Calculated properties

1. Fe13Ir3 in Amm2: r²SCAN Fermi-level DOS including spin-orbit effects 0.43 per eV per atom, spin-orbit-corrected cohesive energy E_coh 5.04 eV/atom
2. Zr5Ir2In4 in Pbam: r²SCAN Fermi-level DOS including spin-orbit effects 0.25 per eV per atom
3. ordered W0.5Mo0.5Te2 in Cm: r²SCAN+rVV10 Fermi-level DOS including spin-orbit effects 0.17 per eV per atom
4. LaAgBiO in P4/nmm: r²SCAN Fermi-level DOS including spin-orbit effects 0.27 per eV per atom
5. Ta2Ru3 in I4/mmm: r²SCAN Fermi-level DOS including spin-orbit effects 0.50 per eV per atom, spin-orbit-corrected cohesive energy E_coh 6.98 eV/atom
6. Zr6FeSn2 in P-62m: r²SCAN Fermi-level DOS including spin-orbit effects 0.96 per eV per atom
7. Ba2Au5Ge2 in P4/mmm: r²SCAN Fermi-level DOS including spin-orbit effects 0.37 per eV per atom
8. Ta2Pt3Zn in P4/mmm: r²SCAN Fermi-level DOS including spin-orbit effects 0.42 per eV per atom, spin-orbit-corrected cohesive energy E_coh 6.00 eV/atom
9. Sc3Sb2Te in P6_3/mmc: r²SCAN+rVV10 Fermi-level DOS including spin-orbit effects 0.37 per eV per atom
10. Ta2Zn3Al3 in Pmmm: r²SCAN Fermi-level DOS including spin-orbit effects 0.30 per eV per atom, spin-orbit-corrected cohesive energy E_coh 3.99 eV/atom
11. Pd12PtAg3 in P4/mmm: r²SCAN Fermi-level DOS including spin-orbit effects 1.07 per eV per atom
12. La8RuRhIr2 in P2/m: r²SCAN Fermi-level DOS including spin-orbit effects 0.74 per eV per atom, spin-orbit-corrected cohesive energy E_coh 5.13 eV/atom
13. MgIr2Zn6 in R-3m: r²SCAN Fermi-level DOS including spin-orbit effects 0.28 per eV per atom, spin-orbit-corrected cohesive energy E_coh 2.80 eV/atom
14. HfZn3 in R-3m: r²SCAN Fermi-level DOS including spin-orbit effects 0.38 per eV per atom, spin-orbit-corrected cohesive energy E_coh 2.83 eV/atom
15. SiTeSe in C2/m: r²SCAN+rVV10 Fermi-level DOS including spin-orbit effects 0.40 per eV per atom
16. Ba3Zn2Sn7 in Cmmm: r²SCAN Fermi-level DOS including spin-orbit effects 0.36 per eV per atom